First-principles data

We ran BLYP on PbZn₃Te₄ in #215 and found that its unit cell volume is 292.6 Å³, its number of atoms in the cell is 8 and its volume per atom is 36.57 Å³.
We ran r2SCAN+SOC on TaNb₃C₂As₂ in #156 and found that its cell volume V is 114.7 Å³ and its number of formula units Z is 1.